{"compound": "PdIn", "space_group": "No. 221", "system": "(100) face, a half layer of In termination above Pd", "method": "r2SCAN", "outer atoms move out from slab middle (In) [Å]": -0.18}
{"compound": "PaN", "space_group": "Fm-3m", "system": "(110) surface, ending in PaN over PaN", "method": "r2SCAN", "outer atoms move out from slab middle (Pa) [Å]": -0.06, "outer atoms move out from slab middle (N) [Å]": -0.24}
{"compound": "NaCl-type sodium hydride", "system": "(210) face, NaH termination above NaH", "method": "r2SCAN", "outer atoms move out from slab middle (H) [Å]": 0.01, "outer atoms move out from slab middle (Na) [Å]": -0.05}
{"compound": "Tl2HgSnSe4", "space_group": "I-42m", "system": "(100) surface, ending in 2 Se over Tl2HgSn", "method": "r2SCAN+rVV10", "outer atoms move out from slab middle (Se) [Å]": -0.02}
{"compound": "C18H20CuN4O6", "space_group": "No. 2", "system": "(010) face, H termination above O (out of COH), N, H, C, CH (out of COH), CH, C and C", "method": "r2SCAN+rVV10", "outer atoms move out from slab middle (H) [Å]": 0.21}
{"compound": "LaIr2SnP", "space_group": "No. 129", "system": "(100) face, LaIr2SnP termination above LaIr2SnP", "method": "r2SCAN", "outer atoms move out from slab middle (La) [Å]": -0.18, "outer atoms move out from slab middle (Sn) [Å]": 0.30, "outer atoms move out from slab middle (P) [Å]": 0.10}
{"compound": "calcium zirconate", "space_group": "No. 148", "system": "(0001) face, Ca termination above 3 O", "method": "r2SCAN", "outer atoms move out from slab middle (Ca) [Å]": -0.34}
{"compound": "LaIn2", "space_group": "No. 74", "system": "(101) face, La termination above 2 In", "method": "r2SCAN", "outer atoms move out from slab middle (La) [Å]": -0.22}
{"compound": "hexavanadium tridecaoxide", "space_group": "No. 69", "system": "(115) face, O (out of 5 O) termination above 4 O (out of 5 O) and V", "method": "r2SCAN", "outer atoms move out from slab middle (O) [Å]": -0.04}
{"compound": "BaAg2Sn2", "space_group": "No. 139", "system": "(001) face, a half layer of Ba termination above Sn", "method": "r2SCAN", "outer atoms move out from slab middle (Ba) [Å]": -0.47}
{"compound": "LaCu2Ge2", "space_group": "No. 139", "system": "(001) face, a half layer of La termination above Ge", "method": "r2SCAN", "outer atoms move out from slab middle (La) [Å]": -0.37}
{"compound": "NbRh", "space_group": "Pmma", "system": "(100) surface, ending in NbRh over NbRh", "method": "r2SCAN", "outer atoms move out from slab middle (Nb) [Å]": 0.01, "outer atoms move out from slab middle (Rh) [Å]": -0.12}
{"compound": "Sc3GeS2", "space_group": "No. 71", "system": "(103) face, Sc3GeS2 termination above Sc3GeS2", "method": "r2SCAN", "outer atoms move out from slab middle (Sc) [Å]": -0.15, "outer atoms move out from slab middle (S) [Å]": 0.02, "outer atoms move out from slab middle (Ge) [Å]": 0.23}
{"compound": "Sc2Ti2O7", "space_group": "No. 12", "system": "(110) face, O termination above O and Sc", "method": "r2SCAN", "outer atoms move out from slab middle (O) [Å]": -0.04}
{"compound": "bismuth sulfate", "space_group": "No. 148", "system": "(01-12) face, O termination above O, O, O and 2 S", "method": "r2SCAN", "outer atoms move out from slab middle (O) [Å]": -0.34}
{"compound": "AlGeO3", "space_group": "No. 162", "system": "(11-20) face, 2 O termination above O", "method": "r2SCAN", "outer atoms move out from slab middle (O) [Å]": 0.04}
{"compound": "Ba3LaInO6", "space_group": "No. 167", "system": "(11-20) face, 2 Ba termination above 2 O", "method": "r2SCAN", "outer atoms move out from slab middle (Ba) [Å]": -0.24}
{"compound": "ZrCoIrIn", "space_group": "No. 216", "system": "(110) face, ZrCoIrIn termination above ZrCoIrIn", "method": "r2SCAN", "outer atoms move out from slab middle (Co) [Å]": -0.16, "outer atoms move out from slab middle (Zr) [Å]": -0.04, "outer atoms move out from slab middle (Ir) [Å]": -0.15, "outer atoms move out from slab middle (In) [Å]": 0.23}
{"compound": "GaAlTe3", "space_group": "No. 9", "system": "(010) face, AlTe2 termination above Te", "method": "r2SCAN+rVV10", "outer atoms move out from slab middle (Al) [Å]": -0.50}
{"compound": "Ta2As", "space_group": "No. 58", "system": "(010) face, Ta termination above TaAs", "method": "r2SCAN", "outer atoms move out from slab middle (Ta) [Å]": -0.35}
{"compound": "cubic Laves phase HfNi2", "system": "(100) face, a half layer of Hf termination above 2 Ni", "method": "r2SCAN", "outer atoms move out from slab middle (Hf) [Å]": -0.35}
{"compound": "Ag3PdF8", "space_group": "No. 166", "system": "(0001) face, 3 F termination above F", "method": "r2SCAN", "outer atoms move out from slab middle (F) [Å]": -0.08}
{"compound": "aluminum phosphite", "space_group": "No. 176", "system": "(10-10) face, H termination above P", "method": "r2SCAN", "outer atoms move out from slab middle (H) [Å]": -0.56}
{"compound": "SrAg2Al5", "space_group": "No. 71", "system": "(100) face, SrAg2Al5 termination above SrAg2Al5", "method": "r2SCAN", "outer atoms move out from slab middle (Sr) [Å]": 0.10, "outer atoms move out from slab middle (Ag) [Å]": 0.07, "outer atoms move out from slab middle (Al) [Å]": 0.01}
{"compound": "SrPd2Al5", "space_group": "No. 71", "system": "(011) face, a half layer of Sr termination above Al", "method": "r2SCAN", "outer atoms move out from slab middle (Sr) [Å]": -0.18}
{"compound": "WTeO6", "space_group": "No. 148", "system": "(01-12) face, a half layer of O termination above 2 O and WTe", "method": "r2SCAN", "outer atoms move out from slab middle (O) [Å]": 0.05}
{"compound": "Y2MnSe4", "space_group": "No. 227", "system": "(111) face, a half layer of Y termination above Mn", "method": "r2SCAN+rVV10", "outer atoms move out from slab middle (Y) [Å]": -0.41}
{"compound": "kagome CoSn", "system": "(0001) face, a half layer of Sn termination above Co3Sn", "method": "r2SCAN", "outer atoms move out from slab middle (Sn) [Å]": 0.02}
{"compound": "Ca2Al2SiO7", "space_group": "P21", "system": "(001) surface, ending in O over CaSiO", "method": "r2SCAN", "outer atoms move out from slab middle (O) [Å]": -0.28}
{"compound": "rock-salt LaAs", "space_group": "Fm-3m", "system": "(110) surface, ending in LaAs over LaAs", "method": "r2SCAN+rVV10", "outer atoms move out from slab middle (La) [Å]": -0.15, "outer atoms move out from slab middle (As) [Å]": -0.06}
{"compound": "ScRh2Al", "space_group": "No. 225", "system": "(100) face, a half layer of Rh termination above ScAl", "method": "r2SCAN", "outer atoms move out from slab middle (Rh) [Å]": -0.26}
{"compound": "UPd2Ge2", "space_group": "No. 139", "system": "(001) face, a half layer of U termination above Ge", "method": "r2SCAN", "outer atoms move out from slab middle (U) [Å]": -0.43}